compound, space group, functional, result
Cu3AsO4, #215, HSE06 + SOC, undoped Seebeck coefficient (300 K) -450 μV/K; undoped Seebeck coefficient (600 K) -237 μV/K; undoped Seebeck coefficient (900 K) -180 μV/K
KVCl6, #15, r²SCAN+rVV10, net magnetic moment 0.00 μB/atom